When the (21-30) surface plane of Ba3Pt4Au11 in P-62m is calculated with DFT (r2SCAN), the surface energy is 1.02 J m⁻².

When CrO3 (chromic anhydride) in Pnma is calculated with hybrid DFT (HSE06), the calculated band gap Eg is 2.67 eV. In the lab, CrO3 (Ama2) shows an optical gap of 2.0 eV.

When RbTiO(PO4) in Pna21 is calculated with DFT (r2SCAN), the E_hull is 0.0 meV per atom, the cohesive energy is 5.72 eV atom⁻¹ and the ρ_calc is 3.63 g cm⁻³. As measured, RbTiO(PO4) (Pna21) has a density of 3.64 g/cm³ (KTP type).

When the (11-20) surface plane of CdHgZn3Te5 in R3m (t_film = 4.4 Å) is calculated with BEEF-vdW (remark: doubtful: it includes the strain energy of another functional's geometry), the surface energy is 0.17 J m⁻².

We ran r2SCAN+U on Li2FeCrO4 in P-1 and found that its electron density-of-states effective mass is 5.8 m_0, its Nc at 300 K is 3.5e+20 cm^-3, its energy separation to the next conduction band of the same spin is 0.05 eV, its opposite-spin CB edge relative to the overall CB minimum is 1.87 eV, its effective mass of a hole (m*h) is 3.7 m_0 and its m*_DOS,h is 2.3 m_0.

We ran r2SCAN+rVV10 and r2SCAN on Al5Sb3Se3 in Pmm2 and found that its Fröhlich coupling constant α for electrons is 0.341, its binding energy of the electron polaron is 12 meV, its electron-polaron mass m_pol is 0.28 m_0, its hole Fröhlich parameter αh is 0.441, its binding energy of the hole polaron is 16 meV and its polaron-renormalised hole mass is 0.37 m_0.

When Y4IrAl12 in Im-3m is calculated with DFT (r2SCAN), the wavelength of the reflectance dip is 700 nm and the dip reflectance is 54 %.

We ran hybrid DFT (HSE06) on ordered GaTe0.375Se0.625 in P3m1 and found that its calculated maximum bandgap in the neighbourhood of the Fermi energy is 1.231 eV and its calculated energy of the lowest unoccupied state relative to the highest occupied state is 1.231 eV.

We ran r2SCAN+rVV10 on KTl3In2I6 in C2/m and found that its E_hull is 33 meV per atom, its cohesive energy is 2.62 eV atom⁻¹, its ρ_calc is 5.44 g cm⁻³ and its E_form (SOC) is -0.735 eV atom⁻¹.

When Rb2LaPaTe4 in P2/m is calculated with r2SCAN+rVV10, the density of states at the Fermi energy is 0.28 per eV per atom.

When Pd3CuZn4 in P4/mmm is calculated with DFT (r2SCAN), the average Bader volume of Pd is 16.7 Å^3, the average Bader volume of Cu is 12.8 Å^3 and the average Bader volume of Zn is 11.4 Å^3.

We ran r2SCAN with HSE06 band edges on carbon-site boron (B_C) in SiC (carborundum) in P63mc (crystallographic site 2a located at 0, 0, 0.17) and found that its PL FWHM (300 K, electron capture, initial charge 0) is 0.45 eV.

We ran DFT (r2SCAN) on LaMnIrGe2 in I-4m2 and found that its calculated band gap Eg is 0.00 eV.

When TiAlO3 in R-3 is calculated with PET-OMat-S (machine-learned potential) (remark: without LO-TO splitting), the highest optical phonon frequency at Γ is 706 1/cm.

When aluminum-site magnesium (Mg_Al) (next to 4 N) in Al3N2As in P63mc (1 out of 24) is calculated with DFT (LDA), the mean density of states in a window of roughly ±0.4 eV centred on EF is 0.092 states/eV per atom.

We ran hybrid DFT (HSE06) on K2CuMnBr6 in I4/m and found that its magnitude of the largest Mn magnetic moment within atomic spheres is 4.45 μ_B and its magnitude of the largest Cu magnetic moment within atomic spheres is 0.51 μ_B.